DFT results

CuPt-ordered In0.5Ga0.5As [#160], calculated at 300 K by r2SCAN+rVV10 => grain-interior phonon thermal conductivity parallel to a at 100 nm grain size 9.3 W/(m·K), single-grain lattice thermal conductivity κ_l (b axis, 100 nm grain) 9.3 W/(m·K), lattice contribution to the thermal conductivity along c within one grain of size 100 nm 6.9 W/(m·K)
C12H16N6O20Zn [#2] by HSE06 => calculated energy band gap 2.72 eV
ZnNi4O5 [#12], calculated at 300 K by r2SCAN+U => cubic force at classical thermal amplitudes (% of harmonic) 17, 4ph percentage of the scattering rate of heat-carrying modes 8, percentage contribution of tunneling to thermal conductivity 3
Na3AuO2 [#136] by r2SCAN => Au 5d orbital occupancy per atom 9.4, gold 5d band centre (filled states only, valence band top at zero) -3.24 eV, O 2p orbital occupancy per atom 5.2, oxygen 2p band centre (filled states only, valence band top at zero) -2.02 eV
Y2SnI2 [#166] by r2SCAN+rVV10 => abs(C_Q) for I 40.8 MHz, highest nuclear quadrupole resonance frequency of iodine 12.2 MHz
Ba6As2PCl3 [C2/m] by HSE06 => calculated energy band gap 1.72 eV
MgPt2AuO6 [#65] by r2SCAN => calculated energy band gap 0.00 eV
spinel MgSc2Se4 [Fd-3m], at 300 K by r2SCAN => cubic force at classical thermal amplitudes (% of harmonic) 19, 4ph percentage of the scattering rate of heat-carrying modes 8, percentage contribution of tunneling to thermal conductivity 4
Sr3IrO6(010) slab [#14], terminated by O over O and SrO, from the bulk band edges by r2SCAN => E_vac − E_VBM 5.19 eV
Ca3Cu3(AsO4)4 [#14] by HSE06 => electronic contribution to the dielectric constant 3.12, optical refractive index 1.77, Δn 0.072, sub-bandgap reflectance 0.077, optical polarizability 33.9 Å³ per formula unit
PdP3O9 [#9] by r2SCAN => energy above the convex hull 22 meV atom⁻¹, cohesive energy 4.93 eV per atom, ρ 3.54 g/cc
BaAlGaSe4 [Ama2] by HSE06 => calculated direct band gap 3.478 eV